Computed values

compound, symmetry, case, functional, remark, result, lab value
SnGeF4, C2221, -, r²SCAN+rVV10, -, net moment 0.0 μB per atom, -
LaAl6, Cmmm, -, DFT-PBEsol, -, density 3.64 g/cm³; states at Fermi level 0.53 per eV per atom, -
Co3Ga2Ge2, R-3m, -, DFT-r2SCAN, -, density 8.60 g/cm³; energy above competing phases 44 meV/atom; cohesive energy 4.05 eV/atom; states at Fermi level 0.22 per eV per atom, -
Na6MnS4, P63mc, -, DFT-r2SCAN, -, density 2.22 g/cm³; energy above competing phases -2 meV/atom; cohesive energy 3.23 eV/atom, -
marcasite-type RuSb2, Pnnm, "(100) surface, 6.0 Å film", revPBE, doubtful: it includes the strain energy of another functional's geometry, surface energy 1.5 J/m², -
baddeleyite-type TiO2, -, -, r²SCANh, -, energy of formation -3.3 eV per atom, "TiO2 (rutile, P42/mnm): formation enthalpy = -225 kcal/mol (298 K)"
RhCu, P3m1, -, DFT (LDA), -, theoretical band gap 0.0 eV, -
(11-20)-oriented InGaZnO4 surface, R3m, 8.3 Å slab, vdW-DF, doubtful: it includes the strain energy of another functional's geometry, surface energy 1.1 J/m², -